DFT results

a learned potential, quasi-harmonic to first order, at constant pressure, without any electrons' part, on a structure that the potential relaxed and DFT didn't gives orthorhombic DyCoB₄ (Pbam) a heat capacity at constant pressure at 300 K by a learned potential of 100.2 J/(mol K). r²SCAN predicts that hexagonal ZrPdIn (P6₃/mmc) has a hull distance of 34 meV/atom, an E_coh per atom of 4.71 eV/atom, a DOS at E_F of 0.50 per eV per atom, a bare Sommerfeld coefficient of 3.54 mJ/(mol K²) and a density of 9.12 g/cc.